Task: estimate the r2SCAN meta-GGA result for Au4 Pd1 Sc1 (space group No. 12).
Answer: magnitude of the Pd quadrupole coupling constant 227 MHz and highest pure quadrupole resonance frequency of palladium 67.9 MHz

Task: estimate the r2SCAN meta-GGA result for Au6 Ba2 Ga1 (space group No. 164).
Answer: magnitude of the Ga quadrupole coupling constant 2.67 MHz and highest pure quadrupole resonance frequency of gallium 1.33 MHz

Q: What does r2SCAN meta-GGA give for Cu2 Gd2 O2 S1 Se1 (space group No. 99)?
A: The magnitude of the O quadrupole coupling constant is 0.590 MHz, the highest pure quadrupole resonance frequency of oxygen is 0.175 MHz, the selenium electric field gradient (V_zz) is 4.28 ×10²¹ V/m², the (V_xx − V_yy)/V_zz at the Se site is 0.00, the sulfur electric field gradient (V_zz) is -1.96 ×10²¹ V/m² and the (V_xx − V_yy)/V_zz at the S site is 0.00.

Task: estimate the r2SCAN meta-GGA result for LaCrMnC2 (space group I-4m2).
Answer: magnitude of the Cr quadrupole coupling constant 12.1 MHz, highest pure quadrupole resonance frequency of chromium 6.04 MHz, manganese electric field gradient (V_zz) 5.35 ×10²¹ V/m², (V_xx − V_yy)/V_zz at the Mn site 0.00, magnitude of the Mn quadrupole coupling constant 42.7 MHz and highest pure quadrupole resonance frequency of manganese 12.8 MHz

Task: estimate the r2SCAN meta-GGA result for Pd2 Zn1 Zr1 (space group No. 59).
Answer: magnitude of the Pd quadrupole coupling constant 45.8 MHz, highest pure quadrupole resonance frequency of palladium 12.2 MHz, zinc electric field gradient (V_zz) 2.41 ×10²¹ V/m², (V_xx − V_yy)/V_zz at the Zn site 0.04, magnitude of the Zn quadrupole coupling constant 7.12 MHz and highest pure quadrupole resonance frequency of zinc 2.14 MHz

Q: What does r2SCAN+rVV10 give for C10H20CuN2O6 (space group No. 14)?
A: The magnitude of the Cu quadrupole coupling constant is 66.6 MHz and the highest pure quadrupole resonance frequency of copper is 33.7 MHz.

Task: estimate the r2SCAN meta-GGA result for VCo4Ge2 (space group R-3m).
Answer: magnitude of the Ge quadrupole coupling constant 3.87 MHz and highest pure quadrupole resonance frequency of germanium 0.645 MHz

Task: estimate the r2SCAN meta-GGA result for Cu1 Ge1 Si2 Sr2 (space group No. 69).
Answer: magnitude of the Ge quadrupole coupling constant 29.0 MHz, highest pure quadrupole resonance frequency of germanium 4.82 MHz, silicon electric field gradient (V_zz) 2.23 ×10²¹ V/m² and (V_xx − V_yy)/V_zz at the Si site 0.79